Crystal & Space group & System & Functional & Remark & Result \\
\hline
amorphous Sn₃₃.₃₃O₆₆.₆₇ (at.%) & - & tungsten substitutional on tin, site-to-site average & DFT-HSE06 & this method failed its lab check; a learned potential made the glass; only 1 of 6 sites gave a value & (-/0) defect level above the top of the valence band 3.47 eV; (-/0) defect level below the bottom of the conduction band -1.09 eV; (0/2+) defect level above the top of the valence band 2.75 eV; (0/2+) defect level below the bottom of the conduction band -0.38 eV \\
zinc-blende InP & - & beryllium substitutional on indium paired with a carbon substitutional on phosphorus & DFT-r2SCAN & - & (2-/-) defect level above the top of the valence band 0.15 eV \\
Ti₃SnO₇ & P2₁/m, #11 & oxygen monovacancy, on the 2e position, fractional coordinates 0.34, 0.25, 0.45 & DFT-HSE06 & further charges may be stable; By its imaginary polar vibration the perfect crystal would distort at 0 K, and these numbers are for the undistorted form & (0/2+) defect level above the top of the valence band 2.08 eV; (0/2+) defect level below the bottom of the conduction band 0.45 eV \\
AgCuCdSiS₄ & I4̄, #82 & magnesium substitutional on copper & DFT-HSE06 & - & (0/+) defect level above the top of the valence band 2.08 eV; (0/+) defect level below the bottom of the conduction band 0.03 eV \\
ordered Mg₀.₁₂₅Zn₀.₈₇₅O & Cm, #8 & magnesium self-interstitial & r²SCAN with HSE06 band edges & further charges may be stable & (+/2+) defect level above the top of the valence band 2.64 eV; (+/2+) defect level below the bottom of the conduction band 0.18 eV; (0/+) defect level above the top of the valence band 2.77 eV; (0/+) defect level below the bottom of the conduction band 0.04 eV \\
calcium ferrite-type SrIn₂O₄ & - & oxygen self-interstitial & DFT-HSE06 & - & (0/2+) defect level above the top of the valence band 0.85 eV; (0/2+) defect level below the bottom of the conduction band 2.63 eV; (2-/0) defect level above the top of the valence band 3.02 eV; (2-/0) defect level below the bottom of the conduction band 0.46 eV \\
RuPSe & P2₁/c, #14 & iodine substitutional on selenium & DFT-HSE06 & - & (0/+) defect level above the top of the valence band 0.48 eV; (0/+) defect level below the bottom of the conduction band 0.34 eV; (-/0) defect level above the top of the valence band 0.61 eV; (-/0) defect level below the bottom of the conduction band 0.21 eV \\
ScSiSe3 & R-3 & Se vacancy & r²SCAN+rVV10 with HSE06 band edges & - & (+/2+) defect level above the top of the valence band 0.91 eV; (+/2+) defect level below the bottom of the conduction band 1.13 eV; (0/+) defect level above the top of the valence band 0.91 eV; (0/+) defect level below the bottom of the conduction band 1.13 eV \\
ZrSe₃ & P2₁/m, #11 & interstitial hydrogen & r²SCAN+rVV10 with HSE06 band edges & further charges may be stable & (-/+) defect level above the top of the valence band 0.91 eV; (-/+) defect level below the bottom of the conduction band 0.13 eV \\
RbCdCl₃ & Pnma, #62 & lithium substitutional on cadmium & r²SCAN+rVV10 with HSE06 band edges & - & (0/+) defect level above the top of the valence band 0.59 eV; (0/+) defect level below the bottom of the conduction band 4.53 eV; (-/0) defect level above the top of the valence band 1.03 eV; (-/0) defect level below the bottom of the conduction band 4.09 eV \\
amorphous In₄₀O₆₀ (at.%) & - & silver substitutional on indium, site-to-site average & DFT-HSE06 & this method failed its lab check; a learned potential made the glass; often metastable & (2-/-) defect level above the top of the valence band 2.22 eV; (2-/-) defect level below the bottom of the conduction band -0.10 eV \\
B3 BeS & - & interstitial hydrogen & DFT-HSE06 & - & (-/+) defect level above the top of the valence band 2.42 eV; (-/+) defect level below the bottom of the conduction band 1.68 eV \\